formula & method & remark & theoretical gap without tail states [eV] \\
\hline
amorphous Ge32Si10Te36.5Se21.5 & r²SCAN+D3 & a learned potential made the glass & 1.221 \\